First-principles data

Calculations on orthorhombic TlSrCl₃ in Cmcm with HSE06 yield a computed smallest direct band-gap energy Eg,dir of 5.14 eV, a computed band gap including spin-orbit coupling of 4.69 eV and a computed direct gap Eg,dir with spin-orbit coupling included of 4.93 eV. Calculations on triclinic RbSnScF₆ in P1 with r2SCAN (remark: doubtful) yield a mh* (harmonic average over directions) of 2.889 m_0, a polycrystalline shear modulus in the Voigt-Reuss-Hill approximation of 11.88 GPa, an E_VRH of 29.63 GPa, a VRH Poisson's ratio of 0.247 and a polycrystalline P-wave velocity of 3.001 km/s.